First-principles data

ordered ZrNI0.5Br0.5 in Pmm2 / r2SCAN+D4 (remark: or more) / electron mass in the heaviest direction: 50 mₑ